Simulation summary

Task: estimate the r²SCAN + spin-orbit coupling result for orthorhombic Mn5Co6As (Immm).
Answer: spin-only saturation magnetization μ₀M_s 1.85 T

Q: What does r²SCAN + spin-orbit coupling give for tetragonal MnNi7Bi2As2 (I4/mmm)?
A: The spin-only saturation magnetization μ₀M_s is 0.26 T.

Task: estimate the r²SCAN + spin-orbit coupling result for tetragonal Ta5VFe4 (P4/mmm).
Answer: spin-only saturation magnetization μ₀M_s 0.20 T

Task: estimate the r²SCAN + spin-orbit coupling result for tetragonal CrFeIr6 (P4/mmm).
Answer: spin-only saturation magnetization μ₀M_s 0.24 T